{"compound": "CaYAgS3", "space_group": "P21/m", "system": "neutral Ca-on-Y antisite, 24-atom cell, from the pure elements", "method": "DFT (PBEsol)", "defect formation energy [eV]": 1.62}
{"compound": "Cu2ZnSnS4", "space_group": "P-42c", "method": "r2SCAN meta-GGA", "energy separation between the two highest valence bands [eV]": 0.00}
{"compound": "SrYMnS4", "space_group": "P-1, #2", "method": "r2SCAN meta-GGA", "E_hull [meV/atom]": 86, "cohesion energy [eV atom⁻¹]": 4.82, "density [g/cm^3]": 3.65}
{"compound": "Bi4Te3", "space_group": "R-3m, #166", "method": "r2SCAN+rVV10", "density of states at the Fermi level [per eV per atom]": 0.042}